Computed values

crystal	theory	remark	σ/τ at zero doping and T = 600 K [×10¹⁸ per Ω m s]
hexagonal GST225	r²SCAN with spin–orbit coupling	The undoped crystal's own electrons and holes change the coefficient by 10 μV/K or more up to 10¹⁸ per cm³ at 300 K, up to 10¹⁹ at 600 K and up to 10²⁰ at 900 K, and the second set's often at heavier doping and lower temperature too. Those values hang on the gap, and on giving electrons and holes the same relaxation time. r2SCAN usually makes a gap too narrow. HSE06 gives these bands a gap of 0.25 eV	1.2